DFT results

Calculations on Na₂Cu₂B₁₂O₂₁ [C2/c] with r²SCAN+U yield an electrons per atom (filled shells, Cu 3d) of 9.2, a band centre from the valence band top (filled shells, Cu 3d) of -2.88 eV, an electrons per atom (filled shells, B 2p) of 1.1, a band centre from the valence band top (filled shells, B 2p) of -5.23 eV, an electrons per atom (filled shells, O 2p) of 4.9 and a band centre from the valence band top (filled shells, O 2p) of -3.37 eV. Calculations on copper tantalum niobium sulfide (CuTaNbS₄) [P3m1] with r²SCAN+rVV10 yield an electrons per atom (filled shells, Cu 3d) of 9.7, a band centre from the Fermi level (filled shells, Cu 3d) of -2.78 eV, an electrons per atom (filled shells, Ta 5d) of 3.9, an electrons per atom (filled shells, Nb 4d) of 4.2, a band centre from the Fermi level (filled shells, Nb 4d) of -3.08 eV and an electrons per atom (filled shells, S 3p) of 4.5. With r²SCAN+rVV10, we obtain for C18H14N4O3 [P-1] an electrons per atom (filled shells, N 2p) of 3.1 and a band centre from the valence band top (filled shells, N 2p) of -4.66 eV. With r²SCAN, we obtain for LaNi₂Bi₂ intermetallic [P4/nmm] an electrons per atom (filled shells, La 5d) of 2.2, a band centre from the Fermi level (filled shells, La 5d) of -2.42 eV, an electrons per atom (filled shells, La 4f) of 0.2, a band centre from the Fermi level (filled shells, La 4f) of -1.53 eV, an electrons per atom (filled shells, Ni 3d) of 9.0 and a band centre from the Fermi level (filled shells, Ni 3d) of -1.66 eV. Calculations on Hg₃Te₃SO₁₂ [P1̄] with r²SCAN+rVV10 yield an electrons per atom (filled shells, Hg 5d) of 9.9, a band centre from the valence band top (filled shells, Hg 5d) of -4.81 eV, an electrons per atom (filled shells, Te 5s) of 1.4, a band centre from the valence band top (filled shells, Te 5s) of -8.21 eV, an electrons per atom (filled shells, Te 5p) of 1.9 and a band centre from the valence band top (filled shells, Te 5p) of -4.29 eV. Calculations on YScMn₂Ge₂C [Cm] with r²SCAN yield an electrons per atom (filled shells, Y 4d) of 2.1, an electrons per atom (filled shells, Sc 3d) of 1.8, a band centre from the Fermi level (filled shells, Sc 3d) of -2.40 eV, an electrons per atom (filled shells, Mn 3d) of 5.7, a band centre from the Fermi level (filled shells, Mn 3d) of -2.94 eV and an electrons per atom (filled shells, Ge 4s) of 1.4. With r²SCAN, we obtain for Gd₆CrSi₂S₁₄ [P1] an electrons per atom (filled shells, Gd 5d) of 1.8, an electrons per atom (filled shells, Gd 4f) of 7.1, a band centre from the valence band top (filled shells, Gd 4f) of -6.10 eV, an electrons per atom (filled shells, Cr 3d) of 4.8, a band centre from the valence band top (filled shells, Cr 3d) of -2.39 eV and an electrons per atom (filled shells, Si 3p) of 2.2. Calculations on ordered BaGe₀.₅Si₀.₅ [Amm2] with r²SCAN yield an electrons per atom (filled shells, Ba 5p) of 6.0, a band centre from the Fermi level (filled shells, Ba 5p) of -14.06 eV, an electrons per atom (filled shells, Ge 4s) of 1.6, a band centre from the Fermi level (filled shells, Ge 4s) of -8.08 eV, an electrons per atom (filled shells, Ge 4p) of 3.6 and a band centre from the Fermi level (filled shells, Ge 4p) of -2.05 eV.